Q: What does r2SCAN give for orthorhombic W3Rh5 (Cmmm)?
A: The DOS at the Fermi level (SOC included) is 0.79 per eV per atom and the cohesive energy per atom with spin-orbit coupling (SOC) is 6.29 eV/atom.

Task: estimate the r2SCAN+rVV10 result for MoTe2 (P63/mmc).
Answer: monolayer thickness between outermost atomic centers 3.59 angstrom, single-layer strain on separation from the parent crystal 0.0 %, interlayer d-spacing of the bulk 7.09 angstrom and shortest interlayer contact distance d_min 4.05 angstrom

Q: What does r2SCAN give for orthorhombic Cs3PaTe4 (Cmmm)?
A: The r2SCAN-calculated gap in the absence of spin-orbit effects is 0.80 eV.

Task: estimate the PBEsol result for hexagonal Tc2N(0001) (P6_3/mmc).
Answer: γ_surf 1.81 J m⁻²

Task: estimate the PBEsol result for L21 Co2TaAl.
Answer: ΔH_f -0.48 eV/atom

Task: estimate the r2SCAN result for AuIn8Bi2 (C2/m).
Answer: atomic volume 28.7 Å3/atom

Q: What does r2SCAN give for rhombohedral SrSnB2S6 (R-3)?
A: The optical dielectric constant is 5.77, the ionic permittivity is 8.49, the RI is 2.40, the refractive index anisotropy (Δn) is 0.566, the optical reflectivity at photon energies below E_g is 0.170 and the α_e is 33.2 Å³ per formula unit.

Task: estimate the r2SCAN result for orthorhombic ScMgZnIn (Pmmm).
Answer: shortest Mg–Zn distance 2.98 angstrom and shortest Sc–In distance 2.98 angstrom

Q: What does r2SCAN+U give for monoclinic LaV(PO4)2 (C2)?
A: The C46 is -10.1 GPa.

Task: estimate the PET-OMAD-S (machine-learned potential) result for Rb2K2BeAsP (R3m).
Answer: bulk modulus K 17 GPa

Task: estimate the r2SCAN result for Sr7SiN6 (Pbcn).
Answer: electron band mass 0.38 mₑ

Task: estimate the r2SCAN with HSE06 band edges result for a missing F atom (v_{F}) in trigonal SrMgZnF6 (P-31c) (remark: further charges may be stable).
Answer: trap level E_t − E_v (+1/-1) 5.83 eV and trap depth E_c − E_t (+1/-1) 2.03 eV

Task: estimate the r2SCAN result for rhombohedral Zr2NbMoC4 (R3m).
Answer: size of the Mo NMR quadrupolar coupling C_Q 2.65 MHz and highest Mo NQR frequency 0.794 MHz

Q: What does r2SCAN give for tetragonal Sr2Cu3AlGe4 (P-4m2)?
A: The ΔH_f is -0.41 eV/atom.

Task: estimate the r2SCAN result for NdCoSi (P4/nmm).
Answer: ΔH_f -0.65 eV/atom

Task: estimate the r2SCAN result for NbNi3 on top of InAlAs2(001).
Answer: interfacial energy γ 1.08 J m⁻²